Computed values

1T-SnSe2 | B3LYP (remark: it relaxed far from the starting structure) | cell volume (Z = 1) 143.6 Å³
TiRhIrIn in F-43m | r2SCAN meta-GGA | cell volume 251.8 Å³ | number of atoms in the cell 16 | volume per atom 15.74 Å³
Ag4Hg2Si2SeSTe6 in P1, #1 | DFT (PBEsol) | cell volume 458.0 Å³ | number of formula units Z 1
LuS2 in Pnma, #62 | vdW-DF3-opt2 | cell volume 451.9 Å³ | number of atoms in the cell 24 | volume per atom 18.83 Å³